tetragonal Ca$_2$Pt$_4$AgGe$_3$ (space group P$\bar{4}$m2) | r2SCAN | electric field gradient V$_{zz}$ at Ca 1.41 ×10²¹ V/m² | electric field gradient asymmetry η at the calcium nucleus 0.06 | Ca quadrupolar coupling constant C$_Q$ (absolute value) 1.39 MHz | position of the highest-frequency peak in the calcium NQR spectrum 0.298 MHz | electric field gradient asymmetry η at the silver nucleus 0.00
tetragonal CoRuSi (space group P4/nmm) | r2SCAN | electric field gradient V$_{zz}$ at Co 2.11 ×10²¹ V/m² | electric field gradient asymmetry η at the cobalt nucleus 0.00 | Co quadrupolar coupling constant C$_Q$ (absolute value) 21.4 MHz | position of the highest-frequency peak in the cobalt NQR spectrum 4.58 MHz | electric field gradient V$_{zz}$ at Ru -9.53 ×10²¹ V/m² | electric field gradient asymmetry η at the ruthenium nucleus 0.00
tetragonal TiNbAl$_2$ (space group P4/mmm) | r2SCAN | electric field gradient V$_{zz}$ at Ti 3.39 ×10²¹ V/m² | electric field gradient asymmetry η at the titanium nucleus 0.00 | Ti quadrupolar coupling constant C$_Q$ (absolute value) 20.2 MHz | position of the highest-frequency peak in the titanium NQR spectrum 4.34 MHz | electric field gradient V$_{zz}$ at Nb 4.19 ×10²¹ V/m² | electric field gradient asymmetry η at the niobium nucleus 0.00
orthorhombic RbPbIF$_2$ (space group Cmcm) | r2SCAN | electric field gradient V$_{zz}$ at Rb 3.14 ×10²¹ V/m² | electric field gradient asymmetry η at the rubidium nucleus 0.68 | Rb quadrupolar coupling constant C$_Q$ (absolute value) 10.1 MHz | position of the highest-frequency peak in the rubidium NQR spectrum 5.44 MHz | electric field gradient V$_{zz}$ at Pb 8.45 ×10²¹ V/m² | electric field gradient asymmetry η at the lead nucleus 0.35